Simulation summary

HSE run on ScCrS3 (space group P6322) finished: magnetic moment per formula unit = 0.00 μB
r2SCAN+rVV10 run on NiAs-type chromium antimonide (remark: other calculations of this phase find no net moment) finished: magnetic moment per formula unit = 2.99 μB
r²SCAN run on ZrTaMn2 (space group Cmmm) (remark: another spin order may be lower) finished: total spin moment per formula unit = 0.53 μB
r2SCAN+U run on Cr2TiNbO8 (space group Imm2) (remark: the magnetic order is undecided) finished: total spin moment per formula unit = 5.00 μB